Computed values

Mg₂Pt₄Pd₂B (space group I4/mmm) by PET-OMAD-S (machine-learned potential) => lowest optical phonon at the zone centre (negative if imaginary) 63.23 cm⁻¹
Li2CePrO2Te2 (space group P4mm) by r²SCAN shifted to the HSE06 gap => refractive index at long wavelengths 2.22, electronic permittivity 4.91, refractive index at 589 nm 2.29, birefringence at long wavelengths 0.071, birefringence at 589 nm 0.084, Abbe number 22
Cs₂LaTa₆O₃Br₁₅ (space group P3̄1c) by r²SCAN+rVV10 => quadrupole coupling size (La) 51.8 MHz, highest NQR line (La) 11.1 MHz, field gradient Vzz (Ta) 30.4 ×10²¹ V/m², field gradient's asymmetry (Ta) 0.47, quadrupole coupling size (Ta) 2330 MHz, highest NQR line (Ta) 488 MHz
α-ruthenium tetraphosphide by r2SCAN meta-GGA => rms displacement along one axis at 298 K (Ru) 0.052 Å, rms displacement along one axis at 298 K (P) 0.060 Å
Sc4Si2N (space group I4/mmm) by r2SCAN meta-GGA => energy of formation -1.11 eV per atom
MoCoGa (space group I4mm) by r²SCAN+SOC => orbital moments (spins along c, Mo) -0.002 μB, orbital moments (spins along c, Co) 0.035 μB, orbital moments (spins along a, Mo) 0.005 μB, orbital moments (spins along a, Co) 0.038 μB
Ti2IrS6 (space group C2/m) by r²SCAN+rVV10 => mean Bader basin volume (Ti) 8.6 Å³, mean Bader basin volume (Ir) 15.1 Å³, mean Bader basin volume (S) 23.1 Å³
ScIn2AlN4 (space group Cmmm) by SevenNet-0 (machine-learned potential) => lowest optical phonon at the zone centre (negative if imaginary) -160.9 cm⁻¹
Ca₄ZnIn₃ (space group P4/mmm) by r2SCAN meta-GGA => absorption of a small sphere in water (400 to 700 nm) 25 μm²/μm³, absorption of a small sphere in water (700 to 1350 nm) 6.6 μm²/μm³
YCuTeS (space group P2₁/c), Zr dopant on an Y site (Zr_Y) by r²SCAN with HSE06 band edges => transition level above valence band (+1/0) 1.00 eV, transition level below conduction band (+1/0) 0.14 eV
single-layer GeS supported on Ga(010) by r²SCAN+rVV10 (remark: the sheet didn't stay whole) => unrelaxed work of separation 1.02 J/m², spacing 2.42 Å, work function of the contact 4.84 eV, change of vacuum level on adding the sheet -0.530 eV
Nb₁₄RuPt (space group Cmmm) by r2SCAN meta-GGA => energy of formation -0.17 eV per atom